Computed values

compound	space group	case	method	net spin moment [μ_B/atom]
Al2 Am1 O8 Si2	P-3c1	-	r²SCAN	0.5
Co9 Cu1 Pd2	Immm	-	vdW-DF-cx	1.3
Mo1 S3 Te1 Ti1	P3m1	P = 4 GPa	HSEsol	0.1
Co2 Hf2 In1	Immm	-	r²SCAN	0.3
C₁₂H₄₀As₂Mn₃N₈S₈	P-1	-	r2SCAN+rVV10	0.0
Mn7 Ru1	Im-3m	-	HSE	3.7
Fe5 Si4 V1	P4/mmm	-	r²SCAN	0.1
AuCrS2	R-3m	+2% biaxial strain in the (10-10) plane, other dimensions held	r2SCAN+rVV10	0.0
Pd4 Pt4 Sn1	I4/mmm	-	r²SCAN	0.0
MnPt6Zn5	Cmmm	-	r²SCAN	0.0
Cs1 F6 Fe1	R-3	-	r²SCAN	0.4
VPd12Sb3	P4/mmm	-	r²SCAN	0.0
Ba1 O8 V3	C2/m	under biaxial strain of +2% in the (001) plane	DFT-LDA	0.1
Cr1 F10 Kr2	R-3m	-	r2SCANh	0.0
PuSe	R-3m	-	r²SCAN	0.0
Co1 Gd1 Si1	P4/nmm	-	r²SCAN	0.0